Simulation summary

Measurements on Ca3Ge2O7 (phase not stated) find a density of 3.63 g/cm³. At the r²SCAN level, Ca3Ge2O7 (space group Cmc21) shows a ρ of 4.68 g/cc, a decomposition energy (negative if stable) of 82 meV/atom and an atomization energy per atom of 5.43 eV/atom.